First-principles data

[r2SCAN] KDyO₂ (space group R3̄m): Vzz at the K nucleus = -4.07 ×10²¹ V/m², EFG asymmetry parameter η at the K site = 0.00, magnitude of the K quadrupole coupling constant = 5.93 MHz, highest K NQR frequency = 2.96 MHz
[r2SCAN] Th₃In₅ (space group Cmcm), (110) surface plane, In-terminated, with In and 2 Th beneath: vertical relaxation of surface indium (negative towards the centre of the slab) = 0.04 angstrom